First-principles data

PBEsol+SOC gives SrPtIn6 (P4/mmm) a superconducting gap of 0.017 meV, a London penetration depth of 49 nm, a coherence length of 7600 nm, a Sommerfeld coefficient with phonon enhancement of 8.2 mJ/(K² mol of formula units), a states of both spins at Fermi level of 0.31 per eV per atom and a plasma energy of 4.7 eV. DFT-r2SCAN gives hP12-WB$_{2}$ a superconducting gap of 0.035 meV, a London penetration depth of 40 nm, a coherence length of 3100 nm, a Sommerfeld coefficient with phonon enhancement of 2.2 mJ/(K² mol of formula units), a states of both spins at Fermi level of 0.23 per eV per atom and a plasma energy of 5.7 eV. DFT-r2SCAN gives Zr$_{12}$InAl$_{3}$ (P4/mmm) a superconducting gap of 0.11 meV, a London penetration depth of 69 nm, a coherence length of 490 nm, a Sommerfeld coefficient with phonon enhancement of 37 mJ/(K² mol of formula units), a states of both spins at Fermi level of 0.68 per eV per atom and a plasma energy of 3.4 eV. PBEsol+SOC predicts that Li2AgPb (F-43m) has a superconducting gap of 0.067 meV, a London penetration depth of 42 nm, a coherence length of 1900 nm, a Sommerfeld coefficient with phonon enhancement of 3.8 mJ/(K² mol of formula units), a states of both spins at Fermi level of 0.27 per eV per atom and a plasma energy of 5.7 eV. PBEsol+SOC gives BiIn$_{3}$Te$_{2}$ (I4/mmm) a superconducting gap of 0.19 meV, a gap spread of 31 %, a London penetration depth of 46 nm, a coherence length of 660 nm, a Sommerfeld coefficient with phonon enhancement of 8.3 mJ/(K² mol of formula units) and a states of both spins at Fermi level of 0.37 per eV per atom. PBEsol+SOC gives HfPdGa (P$\bar{6}$2c) a superconducting gap of 0.099 meV, a London penetration depth of 140 nm, a coherence length of 330 nm, a Sommerfeld coefficient with phonon enhancement of 4.0 mJ/(K² mol of formula units), a states of both spins at Fermi level of 0.38 per eV per atom and a plasma energy of 1.8 eV. PBEsol+SOC gives full-Heusler ScPd$_{2}$Sn a superconducting gap of 0.40 meV, a gap spread of 76 %, a London penetration depth of 60 nm, a coherence length of 160 nm, a Sommerfeld coefficient with phonon enhancement of 7.3 mJ/(K² mol of formula units) and a states of both spins at Fermi level of 0.44 per eV per atom. DFT-r2SCAN gives SrAg$_{2}$InGa (Imm2) a superconducting gap of 0.026 meV, a London penetration depth of 45 nm, a coherence length of 4700 nm, a Sommerfeld coefficient with phonon enhancement of 6.2 mJ/(K² mol of formula units), a states of both spins at Fermi level of 0.37 per eV per atom and a plasma energy of 5.2 eV. DFT-r2SCAN predicts that Ba4Bi3 (I-43d) has a superconducting gap of 0.029 meV, a London penetration depth of 150 nm, a coherence length of 960 nm, a Sommerfeld coefficient with phonon enhancement of 29 mJ/(K² mol of formula units), a states of both spins at Fermi level of 1.21 per eV per atom and a plasma energy of 1.6 eV. DFT-r2SCAN gives Zr$_{3}$Zn$_{3}$C (Fd$\bar{3}$m) a superconducting gap of 0.70 meV, a gap spread of 25 %, a London penetration depth of 140 nm, a coherence length of 27 nm, a Sommerfeld coefficient with phonon enhancement of 24 mJ/(K² mol of formula units) and a states of both spins at Fermi level of 0.87 per eV per atom. PBEsol+SOC gives In$_{5}$Bi$_{3}$ (I4/mcm) a superconducting gap of 0.63 meV, a gap spread of 9.5 %, a London penetration depth of 100 nm, a coherence length of 69 nm, a Sommerfeld coefficient with phonon enhancement of 18 mJ/(K² mol of formula units) and a states of both spins at Fermi level of 0.46 per eV per atom. DFT-r2SCAN gives LaPtAuGa$_{2}$ (P4/nmm) a superconducting gap of 0.32 meV, a gap spread of 22 %, a London penetration depth of 56 nm, a coherence length of 220 nm, a Sommerfeld coefficient with phonon enhancement of 10 mJ/(K² mol of formula units) and a states of both spins at Fermi level of 0.51 per eV per atom. DFT-r2SCAN gives Ti$_{3}$Ni$_{4}$Zn (R$\bar{3}$m) a superconducting gap of 0.81 meV, a gap spread of 27 %, a London penetration depth of 84 nm, a coherence length of 35 nm, a Sommerfeld coefficient with phonon enhancement of 28 mJ/(K² mol of formula units) and a states of both spins at Fermi level of 0.78 per eV per atom. DFT-r2SCAN gives ZrTa2N (P4/nmm) a superconducting gap of 0.30 meV, a gap spread of 63 %, a London penetration depth of 53 nm, a coherence length of 200 nm, a Sommerfeld coefficient with phonon enhancement of 9.2 mJ/(K² mol of formula units) and a states of both spins at Fermi level of 0.62 per eV per atom. PBEsol+SOC predicts that La$_{2}$PtAuAl$_{6}$ (P4mm) has a superconducting gap of 0.023 meV, a London penetration depth of 63 nm, a coherence length of 3300 nm, a Sommerfeld coefficient with phonon enhancement of 14 mJ/(K² mol of formula units), a states of both spins at Fermi level of 0.44 per eV per atom and a plasma energy of 3.7 eV. PBEsol+SOC gives Y$_{3}$Ir$_{2}$AuIn$_{3}$ (P$\bar{6}$2m) a superconducting gap of 0.15 meV, a gap spread of 28 %, a London penetration depth of 72 nm, a coherence length of 310 nm, a Sommerfeld coefficient with phonon enhancement of 25 mJ/(K² mol of formula units) and a states of both spins at Fermi level of 0.77 per eV per atom. DFT-r2SCAN gives CaZn (Cmcm) a superconducting gap of 0.035 meV, a London penetration depth of 45 nm, a coherence length of 2500 nm, a Sommerfeld coefficient with phonon enhancement of 5.1 mJ/(K² mol of formula units), a states of both spins at Fermi level of 0.77 per eV per atom and a plasma energy of 5.1 eV.